MnZnGe in P4/nmm / PBEsol (remark: not the ground state) / lowest optical phonon at the zone centre (negative if imaginary): 100.7 cm⁻¹
Ba2Sr2InGa3Al4 in I4mm, #107 / PBEsol / lowest optical phonon at the zone centre (negative if imaginary): 64.26 cm⁻¹
Hg4Se2STe in Pm, #6 / PET-OMat-S (machine-learned potential) / lowest optical phonon at the zone centre (negative if imaginary): 13.24 cm⁻¹
Pd3Cu5 in Cmmm, #65, uniaxial ε_[001] = +2.4%, ε⊥ = 0 / PBEsol / lowest optical phonon at the zone centre (negative if imaginary): 65.03 cm⁻¹
InAlSe2 in R3m, #160 / PET-OMAD-S (machine-learned potential) / lowest optical phonon at the zone centre (negative if imaginary): 39.93 cm⁻¹
ScIn3AlN5 in R3m, #160, +2% axial strain in the [1-100] direction / r2SCAN / lowest optical phonon at the zone centre (negative if imaginary): 54.58 cm⁻¹
In2Ga2AlN5 in Imm2, #44 / PBEsol / lowest optical phonon at the zone centre (negative if imaginary): 89.97 cm⁻¹
TiCoPtGa in I-4m2, #119, at 4 GPa / MACE-MPA-0 (machine-learned potential) / lowest optical phonon at the zone centre (negative if imaginary): 115.8 cm⁻¹
YZrSn in P4/nmm, #129 / HSE06 / lowest optical phonon at the zone centre (negative if imaginary): 84.51 cm⁻¹
CsY2TlSe4 in P-6m2, +1% uniaxial strain along [0001] / PBEsol / lowest optical phonon at the zone centre (negative if imaginary): 36.15 cm⁻¹ / mean electronic relative permittivity: 6.978 / long-wavelength refractive index (mean over directions): 2.642 / birefringence (extraordinary less ordinary index): -0.081
AgCoSe2 in I-42d / MACE-MPA-0 (machine-learned potential) / lowest optical phonon at the zone centre (negative if imaginary): 35.29 cm⁻¹
Mg2Hg5S7 in R3m, #160 / PBEsol / lowest optical phonon at the zone centre (negative if imaginary): 15.90 cm⁻¹